tetragonal Ag1 Ba1 P1 S4 in I-4 by r2SCAN and r2SCAN+rVV10 => maximum clamped-ion Pockels coefficient 4.48 pm/V
Ag3AsSe3 in R3c by r2SCAN => maximum clamped-ion Pockels coefficient 2.12 pm/V
hexagonal Ba1 Ni2 O6 Sr1 in P-6m2 by r2SCAN and r2SCAN+U => maximum clamped-ion Pockels coefficient 0.09 pm/V